Simulation summary

Q: What does LDA give for tetragonal TiPbO$_3$ (P4mm, tetragonal) (at p = 15 GPa) (remark: doubtful)?
A: The electron effective mass is 0.60 m_e.

Task: estimate the WC result for ordered Cd$_{0.5}$Zn$_{0.5}$S (P$\bar{4}$m2, tetragonal) (constrained to the CdZnSe$_2$ lattice).
Answer: electron effective mass 0.11 m_e

Task: estimate the GGA-PBEsol result for GaIn$_2$P$_2$As (I$\bar{4}$m2, tetragonal).
Answer: electron effective mass 0.04 m_e

Task: estimate the PBEsol+D3 result for cubic BaCl$_2$ (at p = 2 GPa).
Answer: electron effective mass 0.37 m_e

Q: What does r2SCAN+rVV10 give for MnBiTe$_2$I (P3m1, trigonal)?
A: The electron effective mass is 0.35 m_e.

Q: What does GGA-PBEsol give for α-B (R-3m) (-2.4% biaxial strain in the (10-10) plane, other dimensions held)?
A: The electron effective mass is 1.21 m_e.
Measurements on unstrained B (β-rhombohedral, R-3m) find an electron mass of 4.5 m_e.

Q: What does r²SCAN give for B1 SrO?
A: The electron effective mass is 0.52 m_e.
In the lab, SrO (Fm-3m) shows an electron mass of 0.77 m_e (polaron, Hall mobility).

Q: What does r2SCAN+rVV10 give for Tl$_2$TeCl$_6$ (Fm$\bar{3}$m, cubic)?
A: The electron effective mass is 0.54 m_e.

Q: What does r2SCAN+rVV10 give for MgIn2Se2S2 (R-3m)?
A: The electron effective mass is 0.18 m_e.

Q: What does LDA (VWN) give for fluorite CdF2 (Fm-3m)?
A: The electron effective mass is 0.37 m_e.
Experiment gives CdF2 (Fm-3m) an electron mass of 0.4 m_e.

Task: estimate the GGA-PBE result for FeP$_2$ (Pnnm, orthorhombic) (constrained to the RuP$_2$ lattice) (remark: doubtful: the gap is so narrow that the bands may be inverted).
Answer: electron effective mass 1.82 m_e

Task: estimate the LDA result for ordered Sc$_{0.5}$In$_{0.5}$N (R3m, rhombohedral).
Answer: electron effective mass 0.21 m_e

Q: What does rVV10 give for KO3Br (R3m) (+4.5% shear strain between [0001] and [11-20])?
A: The electron effective mass is 0.72 m_e.

Task: estimate the WC result for InAlPAs (Pmm2).
Answer: electron effective mass 0.10 m_e

Q: What does r2SCAN+D4 give for Zr$_2$PNI$_2$ (P2$_1$/m, monoclinic)?
A: The electron effective mass is 0.47 m_e.

Task: estimate the WC result for ordered AlAs$_{0.5}$P$_{0.5}$ (P$\bar{4}$m2, tetragonal).
Answer: electron effective mass 0.28 m_e

Q: What does LDA give for CuBa$_2$O$_2$I (R$\bar{3}$m, rhombohedral)?
A: The electron effective mass is 0.84 m_e.

Q: What does revTPSS give for PtS (P4$_2$/mmc, tetragonal) (-0.75% uniaxial strain parallel to [001])?
A: The electron effective mass is 1.13 m_e.

Task: estimate the r²SCAN result for KAs$_4$O$_6$Br (P6/mmm, hexagonal) (constrained to the KAs$_4$O$_6$Cl lattice).
Answer: electron effective mass 0.39 m_e

Task: estimate the r2SCAN+rVV10 result for GaGeS (R$\bar{3}$m, rhombohedral).
Answer: electron effective mass 0.17 m_e

Q: What does GFN1-xTB (tight binding) give for zinc-blende Si$_{0.5}$Ge$_{0.5}$ ((001) in-plane biaxial strain of -1.5%) (remark: doubtful: the gap is so narrow that the bands may be inverted)?
A: The electron effective mass is 0.30 m_e.

Q: What does GGA-PBEsol give for Al$_2$ScYN$_4$ (R$\bar{3}$m, rhombohedral)?
A: The electron effective mass is 0.33 m_e.

Q: What does GGA-PBE give for SrSe (Fm$\bar{3}$m, cubic) (constrained to the BaSe lattice)?
A: The electron effective mass is 0.20 m_e.

Task: estimate the GGA-PBEsol result for PtRb$_2$C$_2$ (P$\bar{3}$m1, trigonal) ((0001) in-plane biaxial strain of +3%).
Answer: electron effective mass 0.26 m_e

Task: estimate the GGA-PBE result for B3 ZnO ((001) in-plane biaxial strain of -2%).
Answer: electron effective mass 0.13 m_e
Experiment gives unstrained ZnO (P63mc) an electron mass of 0.26 m_e (average over directions if wurtzite).

Q: What does GGA-PBEsol give for K2S (Fm-3m)?
A: The electron effective mass is 0.35 m_e.

Task: estimate the r²SCAN result for Ga$_4$Cu$_3$AsSe$_6$ (R3, rhombohedral).
Answer: electron effective mass 0.09 m_e

Q: What does r²SCAN give for wurtzite AlAs (remark: doubtful)?
A: The electron effective mass is 0.32 m_e.
Experiment gives AlAs (zincblende, F-43m) an electron mass of 0.35 m_e (300 K).

Q: What does r²SCAN give for SrCdGeO4 (I-4)?
A: The electron effective mass is 0.38 m_e.

Q: What does r²SCAN give for TeO2 (P21/c)?
A: The electron effective mass is 0.66 m_e.

Task: estimate the GGA-PBEsol result for cubic GaP.
Answer: electron effective mass 0.31 m_e
When it is measured, the electron mass is 0.35 m_e (298 K).

Task: estimate the GGA-PBEsol result for AlGa$_2$As$_3$ (I$\bar{4}$m2, tetragonal) (+1.5% uniaxial strain parallel to [100]).
Answer: electron effective mass 0.05 m_e